Simulation summary

According to r²SCAN+rVV10, amorphous Zn42Ga29Ge29 oxide (remark: a learned potential made the glass) has a harmonic heat capacity (500 K) of 0.587 J/(g K) and a harmonic heat capacity (600 K) of 0.607 J/(g K).